DFT results

formula & space group & theory & result \\
\hline
TiVGe & I4/mmm & PBEsol & volume of the conventional unit cell 175.7 Å³; number of atoms in the cell 12 \\
ScZrCoRu & F-43m & r2SCAN & unit-cell volume (Z = 4) 263.0 Å³ \\
AuAl$_{2}$TiS$_{5}$ & P2$_{1}$/m & r2SCAN+rVV10 & conventional cell volume 681.1 Å³; number of atoms in the cell 36 \\
TlMn2Cl5 & Cmcm & r2SCAN+U+rVV10 & unit cell volume (Z = 4) 773.4 Å³ \\
Nb$_{2}$Pd & P4/nmm & SevenNet-l3i5 (machine-learned potential) & unit-cell volume 104.5 Å³; number of atoms in the cell 6; volume per atom 17.42 Å³ \\
ScHfCo$_{4}$ & F-43m & PBEsol & cell volume V (Z = 4) 309.4 Å³; volume per atom 12.89 Å³ \\
ScGaN$_{2}$ & R-3m & PBE & volume of the conventional unit cell (hexagonal axes) 127.8 Å³; number of formula units Z 3; volume per atom 10.65 Å³ \\
half-Heusler LiAlSn & - & r2SCAN & volume of the unit cell 263.5 Å³; number of atoms in the cell 12 \\